NiPCl₈ in F4̄3m, No. 216 by r2SCAN+rVV10 -> calculated least direct gap 1.41 eV
SrCu₄Sn₂ in I4/mcm, No. 140, element: Sn by PET-MAD, harmonic, on a structure that the potential relaxed and DFT didn't -> lowest optical phonon at Γ (negative if imaginary) by a learned potential 61 cm⁻¹, highest phonon at Γ without the LO shift by a learned potential 215 cm⁻¹, lowest phonon among the waves that double the cell (negative if imaginary) by a learned potential 34 cm⁻¹, most imaginary phonon (negative, or 0 if there is none) by a learned potential 0 cm⁻¹, top of the phonon spectrum by a learned potential 229 cm⁻¹, mean phonon frequency by a learned potential 126 cm⁻¹
Zr8B3 in I4/mmm by r2SCAN -> density 5.80 g/cm³, energy above competing phases 237 meV/atom, cohesive energy 6.02 eV/atom, states at Fermi level 0.86 per eV per atom
LaMnSiN in P4/nmm, No. 129 by r2SCAN -> calculated band gap 0.0 eV